Calculated properties

hexagonal TiTaGaN in P$\bar{6}$m2, No. 187 by r²SCAN → wavelength at the reflectance minimum 600 nm, minimum reflectance of the dip 48 %
mawbyite (PbFe$_2$(AsO$_4$)$_2$(OH)$_2$), 300 K by r2SCAN+U → phonon thermal conductivity (κ$_{ph}$) 2.1 W m⁻¹ K⁻¹, monoisotopic lattice thermal conductivity 2.1 W m⁻¹ K⁻¹, lattice thermal conductivity at a grain size of 100 nm 1.7 W m⁻¹ K⁻¹, phonon thermal diffusivity 0.84 mm²/s, C$_V$ 2.47 MJ/(m³ K)